First-principles data

Cu-Rh compound CuRh3 (P4/mmm) by r2SCAN meta-GGA -> volume of the unit cell 52.95 Å³, number of formula units Z 1
In2B2N3P (P3m1) by PBE+D3(BJ) -> volume of the unit cell (Z = 1) 105.1 Å³
calcium phosphide (CaP) (P-62m) by r2SCAN meta-GGA -> volume of the unit cell (12 atoms) 288.7 Å³
CdIn3As3Te (R3m) by r2SCAN+rVV10 -> volume of the unit cell (hexagonal axes, 24 atoms) 713.5 Å³, volume per atom 29.73 Å³
MgCuO2 (P-6m2) by SevenNet-l3i5 (machine-learned potential) -> volume of the unit cell (4 atoms) 44.86 Å³
Hf2NbZr3GeSi2 (Amm2) by DFT (PBEsol) -> volume of the unit cell (Z = 2) 335.8 Å³
Al-Pb compound AlPb3 (Pm-3m) by PET-OMAD-S (machine-learned potential) -> volume of the unit cell (4 atoms) 110.4 Å³
SrSiSn3 (Fmm2) by SOGGA11 -> volume of the unit cell 597.0 Å³, number of formula units Z 4